Calculated properties

| Crystal | Symmetry | Functional | Remark | Result |
|---|---|---|---|---|
| Na2PdCl6 | R-3 | r²SCAN+rVV10 | - | net magnetic moment 0.00 μB/formula unit |
| AlB2-type chromium diboride | - | DFT (LDA) | - | magnetic moment per formula unit 0.00 μB |
| TiMnFeAl | F-43m | BEEF-vdW | doubtful | magnetic moment per formula unit 2.05 μB |
| MgBeSi2O3N2 | P6_3/mmc | DFT (r2SCAN) | - | net moment per formula unit 0.00 μB |
| NiPdTe | P2_1/m | r²SCAN+rVV10 | - | magnetic moment per formula unit 0.00 μB |
| Cr2S2IBr | Pmm2 | r²SCAN+rVV10 | the magnetic order is undecided | net moment 6.0 μB/formula unit |
| Ta4C3 | Pm-3m | DFT (r2SCAN) | - | total spin moment 0.00 μB per formula unit |
| half-Heusler ZrCoBi | - | DFT (r2SCAN) | - | net magnetic moment 0.00 μB per formula unit |